Computed values

| crystal | space group | case | theory | transition level (+1/-1) above E_v [eV] | transition level (+1/-1) below E_c [eV] |
|---|---|---|---|---|---|
| hexagonal monosodium phosphoramidate (NaPO3NH3) | #173 | point defect Cl(O) | r2SCAN with HSE06 band edges | 4.54 | 2.52 |